Simulation summary

Calculations on ZnO (P63/mmc) with PBE+D3(BJ) (remark: doubtful) yield a volume of the conventional unit cell of 55.91 Å³ and a number of atoms in the cell of 4.
Calculations on β-tellurium(I) iodide with r²SCAN+D4 yield a volume of the conventional unit cell of 635.7 Å³ and a number of atoms in the cell of 16.
With PBE, we obtain for A-type lanthanum sesquioxide a volume of the conventional unit cell (Z = 1) of 83.21 Å³ and a volume per atom of 16.64 Å³.
With PET-OMAD-S (machine-learned potential), we obtain for tetragonal GeBiAsTe$_{4}$ (#119) a volume of the conventional unit cell of 413.3 Å³ and a number of formula units Z of 2.
With PBE, we obtain for fcc scandium a volume of the conventional unit cell (4 atoms) of 98.82 Å³ and a volume per atom of 24.71 Å³.
With r2SCAN, we obtain for rhombohedral BaIrRh$_{2}$In$_{4}$ (#166) a volume of the conventional unit cell (hexagonal axes) of 543.1 Å³ and a number of atoms in the cell of 24.
Calculations on monoclinic Ge$_{5}$Si$_{3}$ (#8) with Tersoff (force field) yield a volume of the conventional unit cell of 345.7 Å³, a number of formula units Z of 2 and a volume per atom of 21.61 Å³.
Calculations on Mg2AgGaS4 (I-42m) with SevenNet-0 (machine-learned potential) yield a volume of the conventional unit cell of 363.1 Å³, a number of atoms in the cell of 16 and a volume per atom of 22.70 Å³.
With r2SCAN, we obtain for Au4Cu3Li (I4/mmm) a volume of the conventional unit cell of 232.8 Å³ and a number of atoms in the cell of 16.
Calculations on tetragonal PtBe$_{12}$ (#139) with r²SCAN+rVV10 yield a volume of the conventional unit cell (26 atoms) of 217.9 Å³.
Calculations on half-Heusler ZrIrAs (#216) with r2SCAN yield a volume of the conventional unit cell (12 atoms) of 229.7 Å³.
Calculations on trigonal RbGaSbH (#156) with PBEsol yield a volume of the conventional unit cell (Z = 1) of 102.5 Å³.